Calculated properties

r2SCAN+D4 run on GeSb4S4 (space group P-3m1) finished: volume = 26 Å³ per atom
r2SCAN with spin–orbit coupling run on Cu2CdGeTe2S2 (space group Fmm2), holes in the valence band (remark: The undoped crystal's own electrons and holes change the coefficient by 10 μV/K or more up to 10¹⁸ per cm³ at 300 K, up to 10¹⁹ at 600 K and up to 10²⁰ at 900 K, and the second set's often at heavier doping and lower temperature too. Those values, of which some even have their sign reversed, hang on the gap, and on giving electrons and holes the same relaxation time. r2SCAN usually makes a gap too narrow. HSE06 gives these bands a gap of 0.72 eV) finished: Seebeck coefficient (1e+18 cm⁻³ doping, 900 K) = -62 μV/K, Seebeck coefficient (1e+19 cm⁻³ doping, 900 K) = -4 μV/K, Seebeck coefficient (1e+20 cm⁻³ doping, 900 K) = 256 μV/K, Seebeck coefficient (1e+21 cm⁻³ doping, 900 K) = 145 μV/K
r2SCAN+rVV10 run on Fm-3m Al(111) on Pbcn MgNb2O6(100), fit 2 finished: shortest interatomic distance across the interface = 1.89 angstrom, interface dipole barrier = 1.77 eV
DFT-r2SCAN run on YCr2B6 (space group Immm) finished: bulk modulus B0 = 205 GPa
rev-vdW-DF2 run on ReSTe (space group I-4m2) finished: calculated ε(lowest unoccupied) − ε(highest occupied) = 0.050 eV
r2SCAN+rVV10 run on P4/nmm BiOI(001) on P4/nmm LaOF(001) finished: ideal work of separation (W_sep) = 0.484 J/m2, shortest interatomic distance across the interface = 3.33 angstrom, interface dipole barrier = -0.415 eV
r2SCAN+rVV10 run on Cs2TiI5Br (space group I4mm) finished: Ti–Br nearest-neighbor distance = 2.49 angstrom, Ti–I nearest-neighbor distance = 2.77 angstrom, Cs–I nearest-neighbor distance = 3.99 angstrom
r2SCAN+rVV10 run on elpasolite Cs2NaYBr6 finished: electric field gradient Vzz at Cs = 0.00 ×10²¹ V/m², electric field gradient Vzz at Na = 0.00 ×10²¹ V/m², electric field gradient Vzz at Y = 0.00 ×10²¹ V/m², electric field gradient Vzz at Br = 8.04 ×10²¹ V/m², EFG asymmetry parameter η at the Br site = 0.00, size of the Br NMR quadrupolar coupling CQ = 60.0 MHz
DFT-r2SCAN run on MgNi3Sn3 (space group R-3) finished: interband ε2 at 3 eV = 11, interband ε2 at 5 eV = 11
r2SCAN+rVV10 with HSE06 band edges run on lead sesquioxide (space group R-3), Va_O, in equilibrium with the host's decomposition products (remark: further charges may be stable) finished: defect formation energy at the valence band maximum (q = +2) = -0.11 eV, defect formation energy at the valence band maximum (q = +1) = 0.90 eV, defect formation energy at the valence band maximum (q = 0) = 1.69 eV, defect formation energy at the valence band maximum (q = -1) = 3.55 eV, defect formation energy at the valence band maximum (q = -2) = 5.24 eV
r2SCAN shifted to the HSE06 gap run on K2Ag2US4 (space group C2/m) finished: calculated absorption onset relative to the band gap = 0.46 eV, threshold energy for direct absorption of 10 per micrometer = 3.26 eV, optical absorption coefficient for vertical transitions at a wavelength of 589 nm = 0.00 per μm, theoretical maximum power conversion efficiency of a 0.5 μm thick solar cell from direct absorption = 7.5 %
DFT-r2SCAN run on KBaBP2O8 (space group Cc) finished: distance to the convex hull = 0.0 meV per atom, cohesive energy = 5.71 eV/atom, density ρ = 3.35 g/cm3 [experiment: KBaBP2O8 (I-42d): density = 3.378 g/cm³ (single crystal, 298 K, X-ray density, single-crystal X-ray diffraction)]
DFT-r2SCAN run on GdBe2B4O8(BO3) (space group Pna21) finished: magnetic moment = 0.4 Bohr magnetons per atom
DFT-r2SCAN run on MgPt2Zn5 (space group Immm) finished: average Bader volume of Mg = 6.3 Å3, average Bader volume of Pt = 25.0 Å3, average Bader volume of Zn = 14.6 Å3
DFT-HSE06 run on Ba2O (space group P4/nmm) finished: lowest optical phonon frequency at Γ (imaginary shown as negative) = 49.98 1/cm
DFT-r2SCAN run on FeRhPdZn (space group F-43m) finished: volume = 14 Å³ per atom